Calculated properties

## V4Ga2CN (P-3m1)
r2SCAN results
remark: doubtful: the average over energy may be far from the value at the Fermi level itself, and can even change the other way
density of states within about 0.2 eV of the Fermi level: 0.600 states/eV per atom